Simulation summary

TiNbCo4 (space group F-43m) by GGA-PBEsol → unit-cell volume 286.4 Å³, number of formula units Z 4
triclinic thallium antimony sulfide by r2SCAN meta-GGA → unit-cell volume (16 atoms) 447.4 Å³, volume per atom 27.96 Å³
Ti3NbAl12 (space group Im-3m) by rev-vdW-DF2 → unit-cell volume 501.4 Å³, number of atoms in the cell 32, volume per atom 15.67 Å³
MgCdS2 (space group P3m1) by HSEsol → unit-cell volume 93.89 Å³, number of formula units Z 1
B3N2As (space group I-4m2) by PET-MAD-S 1.6+D3(BJ) (machine-learned potential) → unit-cell volume 95.49 Å³, number of formula units Z 2, volume per atom 7.957 Å³
ordered Mo0.25W0.75 (space group P2/m) by rMS-RPBEl → unit-cell volume (4 atoms) 63.07 Å³
RhNiAl2 (space group Fm-3m) by r2SCAN+rVV10 → unit-cell volume 201.0 Å³, number of formula units Z 4, volume per atom 12.56 Å³
C8H7AsO2 (space group P21) by r2SCAN+D3(BJ) → unit-cell volume 400.6 Å³, number of formula units Z 2
Hf2SnSiO8 (space group I-4m2) by MACE-MPA-0 (machine-learned potential) → unit-cell volume 294.6 Å³, number of formula units Z 2
Al3N2As (space group P3m1) by GGA-PBEsol → unit-cell volume (12 atoms) 161.5 Å³, volume per atom 13.46 Å³
ordered InP0.8Sb0.2 (space group I-4m2) by PET-OMat-S (machine-learned potential) → unit-cell volume 565.9 Å³, number of atoms in the cell 20, volume per atom 28.30 Å³
Rh4Pt3 (space group Imm2) by GGA-PBEsol → unit-cell volume (Z = 2) 198.0 Å³
Li2MgZrSe3S (space group Pm) by GGA-PBEsol → unit-cell volume (8 atoms) 154.6 Å³
hexagonal nickel(II) selenide by r2SCAN meta-GGA → unit-cell volume (Z = 2) 60.78 Å³, volume per atom 15.20 Å³
GaRhO3 (space group Pna21) by r2SCAN meta-GGA → unit-cell volume (20 atoms) 196.2 Å³, volume per atom 9.810 Å³
ZrPtSn (space group F-43m) by DFT-LDA → unit-cell volume 248.6 Å³, number of atoms in the cell 12, volume per atom 20.72 Å³